r²SCAN predicts that Ba2Nb2O7 (Cmc21) (remark: signs depend on the cell's orientation) has a clamped-ion electro-optic coefficient r51 of -0.89 pm/V, a clamped-ion electro-optic coefficient r33 of -1.33 pm/V, a clamped-ion electro-optic coefficient r13 of -0.84 pm/V, a clamped-ion electro-optic coefficient r23 of 0.27 pm/V and a clamped-ion electro-optic coefficient r42 of 0.25 pm/V.

r²SCAN gives ordered Mg0.5Cd0.5S (No. 122) (remark: signs depend on the cell's orientation) a clamped-ion electro-optic coefficient r63 of -1.31 pm/V and a clamped-ion electro-optic coefficient r41 of -1.31 pm/V.

r²SCAN gives 24R-silicon carbide (No. 160) (remark: signs depend on the cell's orientation) a clamped-ion electro-optic coefficient r33 of -0.99 pm/V, a clamped-ion electro-optic coefficient r13 of 0.53 pm/V, a clamped-ion electro-optic coefficient r51 of 0.52 pm/V and a clamped-ion electro-optic coefficient r22 of 0.18 pm/V.

r²SCAN gives AlBiO6Te (No. 149) (remark: signs depend on the cell's orientation) a clamped-ion electro-optic coefficient r22 of 0.70 pm/V and a clamped-ion electro-optic coefficient r41 of 0.00 pm/V.

r²SCAN gives ZrTi2O6 (Cm) (remark: signs depend on the cell's orientation) a clamped-ion electro-optic coefficient r42 of 1.05 pm/V, a clamped-ion electro-optic coefficient r11 of 1.08 pm/V, a clamped-ion electro-optic coefficient r23 of 0.97 pm/V, a clamped-ion electro-optic coefficient r33 of 0.43 pm/V, a clamped-ion electro-optic coefficient r31 of -0.08 pm/V and a clamped-ion electro-optic coefficient r62 of 0.10 pm/V.

r²SCAN gives Bi3O16V4Y (No. 21) (remark: signs depend on the cell's orientation) a clamped-ion electro-optic coefficient r41 of 0.32 pm/V, a clamped-ion electro-optic coefficient r63 of 0.25 pm/V and a clamped-ion electro-optic coefficient r52 of 0.25 pm/V.

r²SCAN gives silver bismuth tungstate (No. 82) (remark: signs depend on the cell's orientation) a clamped-ion electro-optic coefficient r51 of 0.71 pm/V, a clamped-ion electro-optic coefficient r41 of -0.35 pm/V, a clamped-ion electro-optic coefficient r13 of 0.66 pm/V and a clamped-ion electro-optic coefficient r63 of -0.33 pm/V.

r²SCAN gives BiCa2NbO6 (No. 36) (remark: signs depend on the cell's orientation) a clamped-ion electro-optic coefficient r23 of 0.42 pm/V, a clamped-ion electro-optic coefficient r13 of 0.41 pm/V, a clamped-ion electro-optic coefficient r33 of -0.64 pm/V, a clamped-ion electro-optic coefficient r42 of 0.37 pm/V and a clamped-ion electro-optic coefficient r51 of 0.36 pm/V.

r2SCAN and r2SCAN+rVV10 predicts that AgInGeSe4 (I-4) (remark: signs depend on the cell's orientation) has a clamped-ion electro-optic coefficient r41 of 3.35 pm/V, a clamped-ion electro-optic coefficient r63 of 3.41 pm/V, a clamped-ion electro-optic coefficient r51 of -1.67 pm/V and a clamped-ion electro-optic coefficient r13 of -1.70 pm/V.

r²SCAN gives Zr3WN6 (Cmc21) (remark: signs depend on the cell's orientation) a clamped-ion electro-optic coefficient r23 of -1.60 pm/V, a clamped-ion electro-optic coefficient r33 of 1.42 pm/V, a clamped-ion electro-optic coefficient r42 of -1.40 pm/V, a clamped-ion electro-optic coefficient r13 of -0.75 pm/V and a clamped-ion electro-optic coefficient r51 of -0.69 pm/V.

r2SCAN and r2SCAN+rVV10 predicts that GeKS4Y (No. 4) (remark: signs depend on the cell's orientation) has a clamped-ion electro-optic coefficient r22 of -1.68 pm/V, a clamped-ion electro-optic coefficient r32 of 0.70 pm/V, a clamped-ion electro-optic coefficient r52 of -0.07 pm/V, a clamped-ion electro-optic coefficient r43 of 0.55 pm/V, a clamped-ion electro-optic coefficient r12 of 0.33 pm/V and a clamped-ion electro-optic coefficient r61 of 0.34 pm/V.

r2SCAN and r2SCAN+U and r2SCAN+U+rVV10 gives nickel dioxide (No. 186) (remark: signs depend on the cell's orientation) a clamped-ion electro-optic coefficient r51 of 0.37 pm/V, a clamped-ion electro-optic coefficient r33 of -0.26 pm/V and a clamped-ion electro-optic coefficient r13 of 0.12 pm/V.

r2SCAN and r2SCAN+rVV10 gives As4Sn3 (No. 215) (remark: signs depend on the cell's orientation) a clamped-ion electro-optic coefficient r41 of -4.89 pm/V.

r2SCAN and r2SCAN+rVV10 predicts that SSe2 (No. 5) (remark: signs depend on the cell's orientation) has a clamped-ion electro-optic coefficient r61 of 10.9 pm/V, a clamped-ion electro-optic coefficient r12 of 9.43 pm/V, a clamped-ion electro-optic coefficient r22 of -4.65 pm/V, a clamped-ion electro-optic coefficient r43 of 1.60 pm/V, a clamped-ion electro-optic coefficient r63 of 0.83 pm/V and a clamped-ion electro-optic coefficient r32 of 0.89 pm/V.

r²SCAN predicts that AgGaSSe (No. 24) (remark: signs depend on the cell's orientation) has a clamped-ion electro-optic coefficient r41 of 2.10 pm/V, a clamped-ion electro-optic coefficient r63 of 2.07 pm/V and a clamped-ion electro-optic coefficient r52 of 2.16 pm/V.

r²SCAN predicts that AsFMg2O4 (No. 9) (remark: signs depend on the cell's orientation) has a clamped-ion electro-optic coefficient r11 of -0.16 pm/V, a clamped-ion electro-optic coefficient r33 of -0.03 pm/V, a clamped-ion electro-optic coefficient r23 of 0.00 pm/V, a clamped-ion electro-optic coefficient r21 of -0.09 pm/V, a clamped-ion electro-optic coefficient r13 of 0.06 pm/V and a clamped-ion electro-optic coefficient r31 of 0.01 pm/V.

r²SCAN gives zinc iodate (No. 4) (remark: signs depend on the cell's orientation) a clamped-ion electro-optic coefficient r22 of -2.51 pm/V, a clamped-ion electro-optic coefficient r43 of -2.05 pm/V, a clamped-ion electro-optic coefficient r61 of -1.79 pm/V, a clamped-ion electro-optic coefficient r32 of -1.75 pm/V, a clamped-ion electro-optic coefficient r12 of -1.55 pm/V and a clamped-ion electro-optic coefficient r63 of 0.03 pm/V.

r²SCAN predicts that Ba3ZnTiWO9 (P63mc) (remark: signs depend on the cell's orientation) has a clamped-ion electro-optic coefficient r33 of 0.39 pm/V, a clamped-ion electro-optic coefficient r51 of -0.22 pm/V and a clamped-ion electro-optic coefficient r13 of -0.22 pm/V.

r²SCAN gives BaBe2O7Si2 (No. 31) (remark: signs depend on the cell's orientation) a clamped-ion electro-optic coefficient r23 of 0.26 pm/V, a clamped-ion electro-optic coefficient r42 of 0.27 pm/V, a clamped-ion electro-optic coefficient r13 of 0.16 pm/V, a clamped-ion electro-optic coefficient r33 of -0.40 pm/V and a clamped-ion electro-optic coefficient r51 of 0.16 pm/V.

r²SCAN predicts that SrCa3Hf4O12 (Pm) (remark: signs depend on the cell's orientation) has a clamped-ion electro-optic coefficient r11 of -0.10 pm/V, a clamped-ion electro-optic coefficient r62 of 0.04 pm/V, a clamped-ion electro-optic coefficient r42 of -0.02 pm/V, a clamped-ion electro-optic coefficient r31 of 0.03 pm/V, a clamped-ion electro-optic coefficient r53 of 0.03 pm/V and a clamped-ion electro-optic coefficient r51 of 0.00 pm/V.

r²SCAN predicts that low cristobalite (silica) (remark: signs depend on the cell's orientation) has a clamped-ion electro-optic coefficient r41 of 0.00 pm/V.

r²SCAN gives N4WZn3 (No. 121) (remark: signs depend on the cell's orientation) a clamped-ion electro-optic coefficient r41 of 2.13 pm/V and a clamped-ion electro-optic coefficient r63 of 2.15 pm/V.

r2SCAN and r2SCAN+rVV10 predicts that InPSSe3 (No. 1) (remark: signs depend on the cell's orientation) has a clamped-ion electro-optic coefficient r52 of 3.89 pm/V, a clamped-ion electro-optic coefficient r41 of 3.95 pm/V, a clamped-ion electro-optic coefficient r51 of -3.87 pm/V, a clamped-ion electro-optic coefficient r63 of 4.12 pm/V, a clamped-ion electro-optic coefficient r13 of -4.06 pm/V and a clamped-ion electro-optic coefficient r23 of 3.70 pm/V.

r²SCAN predicts that Cu3P11 (No. 8) (remark: signs depend on the cell's orientation) has a clamped-ion electro-optic coefficient r62 of 1.28 pm/V, a clamped-ion electro-optic coefficient r21 of 1.23 pm/V, a clamped-ion electro-optic coefficient r42 of -0.85 pm/V, a clamped-ion electro-optic coefficient r11 of -0.62 pm/V, a clamped-ion electro-optic coefficient r23 of -0.83 pm/V and a clamped-ion electro-optic coefficient r33 of -0.71 pm/V.